According to r²SCAN+U, the barium dysprosium manganese oxide BaDy2MnO5 in Pnma has a V_zz at the Ba nucleus of 10.7 ×10²¹ V/m², a η of the EFG at Ba of 0.20, a magnitude of C_Q(Ba) of 61.2 MHz, a highest NQR transition frequency for Ba of 30.8 MHz, a V_zz at the Mn nucleus of 5.42 ×10²¹ V/m² and a η of the EFG at Mn of 0.09. According to DFT (r2SCAN), Aurivillius-phase Bi2NbO5F in Pca21 has a V_zz at the Nb nucleus of 9.01 ×10²¹ V/m², a η of the EFG at Nb of 0.33, a magnitude of C_Q(Nb) of 69.7 MHz, a highest NQR transition frequency for Nb of 11.5 MHz, a V_zz at the F nucleus of 1.87 ×10²¹ V/m² and a η of the EFG at F of 0.43. According to r²SCAN+rVV10, Ba6As2P in P21/c has a V_zz at the As nucleus of 3.30 ×10²¹ V/m², a η of the EFG at As of 0.47, a magnitude of C_Q(As) of 24.8 MHz, a highest NQR transition frequency for As of 12.9 MHz, a V_zz at the P nucleus of 2.71 ×10²¹ V/m² and a η of the EFG at P of 0.35. At the r²SCAN+U level, the lithium cobalt oxide Li3CoO3 in P-1 shows a V_zz at the Co nucleus of -6.94 ×10²¹ V/m², a η of the EFG at Co of 0.89, a magnitude of C_Q(Co) of 70.5 MHz and a highest NQR transition frequency for Co of 13.8 MHz.